Simulation summary

YRu2Al2B in P4/mmm, tetragonal
functional: r2SCAN meta-GGA
unit cell volume (Z = 1): 94.80 Å³

Fe11Si5 in Pm-3m
functional: r2SCAN meta-GGA
unit cell volume: 169.6 Å³
number of atoms in the cell: 16